DFT results

| Compound | Symmetry | System | Method | Result |
|---|---|---|---|---|
| KS | P63/mmc | started as NiAs type | optB88-vdW | computed electronic band gap 0.00 eV |
| BaSrPdO3 | C2/m | - | r2SCAN | density of states effective mass for electrons 1.9 m0; effective density of states for electrons at T = 300 K 6.4e+19 per cm³; energy of the next conduction band above the lowest one 0.07 eV; mh* 2.3 m0; mh* (DOS) 4.6 m0; effective DOS Nv (T = 300 K) 2.5e+20 per cm³ |
| Rh5Cu2 | Immm | - | HSE06 | computed electronic band gap 0.00 eV |
| Ag3HfCl8 | C222 | - | r²SCAN+rVV10 | formation energy per atom -1.26 eV per atom |